Calculated properties

We ran r2SCAN+rVV10 on Cs2TiO3 (space group Cmcm) and found that its total magnetic moment per formula unit is 0.00 μB.